Computed values

KAgO₂ [C2/c] by AM05 → unit cell volume (Z = 4) 322.5 Å³
Li₂MgS₂ [Cm] by DFT-r2SCAN → unit cell volume 497.1 Å³, number of formula units Z 6
silver aluminum selenide [Pm] by PET-MAD-S 1.6 (machine-learned potential) → cell volume 363.4 Å³, number of atoms in the cell 16
CaZnSi [Imma] by DFT-PBEsol → unit cell volume 217.0 Å³, number of atoms in the cell 12, volume per atom 18.09 Å³
Li₅TaO₅ [C2/m] by DFT-PBE → volume of the unit cell 219.8 Å³, number of atoms in the cell 22
NaAuH₂ [R3̄m] by DFT-PBEsol → unit cell volume (hexagonal axes) 168.0 Å³, number of formula units Z 3, volume per atom 14.00 Å³
GeSbSe [C2/m] by HSE06+D3 → unit cell volume (12 atoms) 341.8 Å³
Mn₂CuGa [P4/mmm] by DFT-r2SCAN (remark: doubtful) → cell volume V 55.95 Å³, number of atoms in the cell 4
CdSiPSb [I2₁2₁2₁] by DFT-PBEsol → unit-cell volume 400.0 Å³, number of atoms in the cell 16, volume per atom 25.00 Å³
SrTiO3 [P4mm] by PBE+SOC → cell volume (Z = 1) 61.34 Å³
FeSiAl [I4mm] by DFT-r2SCAN → volume of the conventional unit cell 72.89 Å³, number of formula units Z 2
KNaWBr₆ [P3̄1c] by r2SCAN+U+rVV10 → volume of the unit cell (18 atoms) 592.0 Å³
LaLuAg₂Cu₂Zn₆ [Imm2] by DFT-PBEsol → volume of the conventional unit cell (Z = 2) 403.9 Å³, volume per atom 16.83 Å³
ZnCd₄Se₅ [I4̄] by PET-OMAD-S (machine-learned potential) → cell volume V (20 atoms) 537.3 Å³
calcium pyrovanadate [C2/m] by r2SCAN+U → unit-cell volume 323.6 Å³, number of atoms in the cell 22
silver gallium selenide [P4₂/m] by WC → volume of the conventional unit cell 237.6 Å³, number of atoms in the cell 8